Simulation summary

GaPtMgCa (Cmc2₁) by r2SCAN → K_0 60 GPa